InCuAg (space group I4mm), -4.5% (100) biaxial strain by PET-MAD-S 1.6 (machine-learned potential) → lowest optical phonon at the zone centre (negative if imaginary) 104.6 cm⁻¹
beta-Ga2O3 (space group C2/m), Zn on Ga's site next to Zn on Ga's site by r2SCAN meta-GGA (remark: the host may rearrange around Zn_Ga–Zn_Ga(+1)) → binding energy (positive if they attract) (Zn_Ga(0) + Zn_Ga(+1) → Zn_Ga–Zn_Ga(+1)) 0.40 eV
Al₂Cs₂Si₃O₁₀ (space group Fdd2), p-type carriers by HSE06 + SOC → Seebeck coefficient at 600 K (doping 1e+18 per cm³) 746 μV/K, Seebeck coefficient at 600 K (doping 1e+19 per cm³) 548 μV/K, Seebeck coefficient at 600 K (doping 1e+20 per cm³) 350 μV/K, Seebeck coefficient at 600 K (doping 1e+21 per cm³) 153 μV/K
Al₄NiFe₅ (space group R3m), (0001) surface by r2SCAN meta-GGA → surface energy 2.09 J/m2
In (space group P4₁32), (001) surface, thickness t = 6.0 Å by WC (remark: doubtful: it includes the strain energy of another functional's geometry) → surface energy 0.43 J/m2 [observed: In (phase not stated): mean surface energy 0.674 J/m² (high temperature, printed temperature unit doubtful)]
Cu₄PtLa₂Ge₃ (space group P4̄m2) by r2SCAN meta-GGA → mean Bader charge (La) 1.59 e, mean Bader charge (Pt) -0.96 e, mean Bader charge (Cu) -0.18 e, mean Bader charge (Ge) -0.50 e
Zn₁₃Ni (space group C2/m) by r2SCAN meta-GGA (remark: metallic, and in good metals electrons carry most of the heat) → bulk over shear modulus 2.43, longitudinal sound speed 4.50 km/s, transverse sound speed 2.32 km/s, mean sound speed 2.60 km/s, Debye temperature 322 K, minimum lattice thermal conductivity 0.88 W/(m K)
amorphous Ti₀.₆Ba₀.₄O₁.₆/4H-SiC insulator-semiconductor interface by r2SCAN with hybrid band edges (remark: a learned potential made the glass) → hole barrier 2.238 eV
SrRu3Ga2 (space group P6/mmm) by DFT (PBEsol) → formation energy -0.08 eV/atom
Ir₃Si₄ (space group Pnma) by r2SCAN meta-GGA → rms displacement at 298 K (Ir, a) 0.054 Å, rms displacement at 298 K (Ir, b) 0.062 Å, rms displacement at 298 K (Ir, c) 0.055 Å, rms displacement at 298 K (Si, a) 0.062 Å, rms displacement at 298 K (Si, b) 0.063 Å, rms displacement at 298 K (Si, c) 0.065 Å
Sr2BiAlS5 (space group Cmc21) by r2SCAN meta-GGA → field gradient Vzz (Bi) -20.7 ×10²¹ V/m², field gradient's asymmetry (Bi) 0.19, quadrupole coupling size (Bi) 211 MHz, highest NQR line (Bi) 35.1 MHz, field gradient Vzz (Al) -1.39 ×10²¹ V/m², field gradient's asymmetry (Al) 0.42
a-Si–Al–Na–O (21.9 at.% Si, 12.4 at.% Al, 2.2 at.% Na and 63.5 at.% O) by r2SCAN+rVV10 (remark: a learned potential made the glass) → density 2.403 g/cm³, Young's modulus 76.133 GPa, mean coordination of the cations 4.195, mean bond length 1.750 Å, formation energy -3.002 eV/atom
bilayer ScAgP2S6 by r2SCAN+rVV10 (remark: this method failed a lab check: work of separation) → work of separation 0.246 J/m²
W₂Ni₂S₃Se₅ (space group P3m1) by PBEsol+DMFT → largest lasting moment of a d shell in the paramagnet 0.095 μB, largest instantaneous moment of a d shell 1.100 μB, mass enhancement of the quasiparticles 1.078
PuSe2 (space group P4/nmm), +1.5% biaxial strain in the (001) plane by DFT (PBEsol) → computed band gap 0.00 eV
Zn₂Zr₆Sc (space group C2/m) by r2SCAN meta-GGA → plasma frequency 2.65 eV, rms Fermi velocity 2.63 ×10⁵ m/s, resistivity times mean free path 20.2 ×10⁻¹⁶ Ω m², lowest plasma frequency 2.17 eV, highest plasma frequency 3.21 eV, resistivity times mean free path along best axis 15.3 ×10⁻¹⁶ Ω m²
ZnNi₃Mg₂ (space group R3̄m) by r2SCAN meta-GGA (remark: metallic, and in good metals electrons carry most of the heat) → bulk over shear modulus 2.32, longitudinal sound speed 5.68 km/s, transverse sound speed 2.97 km/s, mean sound speed 3.32 km/s, Debye temperature 416 K, minimum lattice thermal conductivity 1.1 W/(m K)
P6₃/mmc Ru(0001)/Fm3̄m CaF₂(111) contact by r2SCAN+rVV10 with HSE06 band edges (remark: this method failed a lab check: a barrier's change between two metals on one substrate) → electron barrier 3.38 eV, hole barrier 6.12 eV
RhBaTeO₆ (space group P312) by r2SCAN and HSE06 → elastic constant (C11) 199 GPa, elastic constant (C12) 106 GPa, elastic constant (C13) 55.9 GPa, elastic constant (C33) 115 GPa, elastic constant (C44) 34.0 GPa, elastic constant (C15) -15.9 GPa
Ta2Nb5Ni6 (space group R-3m) by r2SCAN meta-GGA → bulk modulus 217 GPa
Al₃Ni (space group Pnma), Fe on the Al site (3-fold site), 4.17% Fe doping by HSE06 hybrid DFT → density of states within about 0.4 eV of the Fermi level 0.256 states/eV per atom, spin polarisation near the Fermi level -0.63 %, net spin moment of the cell 2.835 μB, largest spin moment on one atom 2.899 μB
Cu₃Ba₄O₆Se (space group Im3̄m) by r2SCAN meta-GGA → shear modulus 50.2 GPa, Young's modulus 128 GPa, Poisson ratio 0.28, density 6.29 g/cm³, hydrostatic bulk modulus 97.6 GPa, universal anisotropy index 0.01
Mn3CoNi4 (space group P4/mmm) by r2SCAN+SOC → magnetic moment 1.82 μB/atom
norsethite BaMgC₂O₆ (space group R3̄c), F on the O site, in the growth limit that most favours this defect by r2SCAN with HSE06 band edges → formation energy with Fermi level at valence band top (charge +1) -0.98 eV, formation energy with Fermi level at valence band top (charge 0) 2.28 eV, formation energy with Fermi level at valence band top (charge -1) 5.74 eV
Al₂Cr₃Ti (space group P3̄m1), (101̄3) surface by r2SCAN meta-GGA → work function 4.04 eV
AlAsO₄ (space group I4̄) by TASK → computed band gap 6.87 eV
Sc₆SeO₁₂ (space group R3̄), partner: Ag(111), face: (0 0 1) by r2SCAN meta-GGA → work of adhesion to Ag(111) by r2SCAN 0.86 J/m²
Be₂ZnSe₃ (space group Cc), interstitial H atom by r2SCAN with HSE06 band edges → transition level above valence band (+1/-1) 1.57 eV, transition level below conduction band (+1/-1) 1.97 eV
Ag2SnCl6 (space group R-3), -3% biaxial strain in the (0001) plane by r2SCAN+D3(BJ) → lattice constant a 6.445 Å, lattice constant c 17.28 Å, density 4.386 g/cm³, mean distance to the nearest neighbour 2.474 Å, shortest distance from Cl to its first shell of neighbours 2.446 Å, strain normal to the (0001) plane 1.950 %
SnAu₂K₂S₄ (space group P1̄) by HSE06+D3 → computed least direct gap 3.02 eV
In₄ScY₅ (space group P4/mmm) by r2SCAN meta-GGA → field gradient Vzz (Sc) 2.58 ×10²¹ V/m², field gradient's asymmetry (Sc) 0.00, quadrupole coupling size (Sc) 13.7 MHz, highest NQR line (Sc) 2.94 MHz
MnRbAsCl₆ (space group P312) by r2SCAN+U+rVV10 → Curie Weiss temperature -2.0 K